Ti2PtCuAl2 in No. 187
functional: r2SCAN+SOC
volume of the conventional unit cell (Z = 1): 89.56 Å³

bcc Fe in Im-3m
functional: AM05
unit cell volume: 21.52 Å³
number of atoms in the cell: 2

ordered Ta1.5Nb0.5O5 in No. 25
functional: DFT-PBE
unit cell volume (14 atoms): 178.5 Å³

ScRh5P in No. 123
functional: DFT (r2SCAN)
unit cell volume (7 atoms): 101.5 Å³
volume per atom: 14.50 Å³

RuPdSi in No. 129
functional: HSE12s
remark: doubtful: it relaxed to a cell whose proportions differ from the given one's by over 8%
unit cell volume: 88.98 Å³
number of formula units Z: 2
volume per atom: 14.83 Å³

Ca2Mg2AsSe2Cl in Imm2
functional: hybrid DFT (HSE06)
unit cell volume (16 atoms): 379.0 Å³
volume per atom: 23.68 Å³

ZnLuAlTe4 in No. 82
functional: DFT-PBEsol
unit cell volume (14 atoms): 465.7 Å³

Mn9AgIr2N3 in No. 164
functional: SevenNet-l3i5 (machine-learned potential)
unit cell volume (15 atoms): 181.2 Å³
volume per atom: 12.08 Å³

YAlF6 in No. 225
functional: MS-B86bl
cell volume V: 517.3 Å³
number of atoms in the cell: 32
volume per atom: 16.17 Å³

In2ZnHfN4 in Pm
functional: MACE-MPA-0 (machine-learned potential)
cell volume V (8 atoms): 119.3 Å³

Ba2Y2Zn8O13 in Cm
functional: DFT (r2SCAN)
volume of the conventional unit cell: 711.0 Å³
number of atoms in the cell: 50

MgNiGe2O6 in R3
functional: hybrid DFT (HSE06)
cell volume (hexagonal axes, Z = 3): 288.9 Å³